Calculated properties

crystal  symmetry  system  theory  result
CsRb₃Tl₂Br₆  #12  -  r2SCAN+rVV10  energy above hull 29 meV/atom; cohesive energy 3.03 eV/atom; density 4.44 g/cm³; formation energy with spin-orbit coupling -1.594 eV/atom
Hf₄ZrS₉Te  #156  +0.5% biaxial strain in the (0001) plane  r2SCAN+D3(BJ)  strain normal to the (0001) plane -0.204 %